DFT results

Compound	Space group	Functional	Result
Y3InS6	Pnnm	r²SCAN	volume of the unit cell (40 atoms) 856.0 Å³; volume per atom 21.40 Å³
Hf2AlN MAX phase	P63/mmc	r²SCAN+rVV10	volume of the unit cell 124.2 Å³; number of formula units Z 2
TaTi2W2Mo	Amm2	HSE06	cell volume (Z = 2) 195.5 Å³; volume per atom 16.30 Å³
SrPd2Ge2	I4/mmm	PBEsol	unit cell volume 194.5 Å³; number of formula units Z 2; volume per atom 19.45 Å³
MgZn3Te4	Cm	PBE	unit cell volume 492.8 Å³; number of formula units Z 2
europium(III) oxybromide (EuOBr)	P4/nmm	MACE-MPA-0 (machine-learned potential)	unit cell volume (Z = 2) 139.2 Å³
Mg8Hg3Al2Se12S2	P-4m2	r²SCAN+rVV10	volume of the unit cell (Z = 1) 697.7 Å³
Ge2PtS6	C2/m	r²SCAN+rVV10	volume of the unit cell 354.8 Å³; number of atoms in the cell 18
Ba4Li3AgAs4	Imm2	PET-OMat-S+D3(BJ) (machine-learned potential)	conventional cell volume (24 atoms) 638.1 Å³; volume per atom 26.59 Å³
MgAg3Al	P21/c	r²SCAN	cell volume 340.8 Å³; number of formula units Z 4; volume per atom 17.04 Å³
TiAu3	Fmmm	r²SCAN	unit-cell volume 271.5 Å³; number of atoms in the cell 16
CrAuAl2	P4/mmm	r²SCAN	cell volume (4 atoms) 61.04 Å³
Sr2NbTiO6	P4/mmm	PET-MAD-S 1.6 (machine-learned potential)	cell volume V 125.9 Å³; number of atoms in the cell 10
FeNi5	P2/m	EAM (force field)	unit cell volume (Z = 1) 66.12 Å³
NaMgH3	Pnma	HSE06	unit cell volume (20 atoms) 220.2 Å³
Ba2FeO3Br	P4/nmm	r²SCAN+U+rVV10	volume of the conventional unit cell (14 atoms) 260.1 Å³; volume per atom 18.58 Å³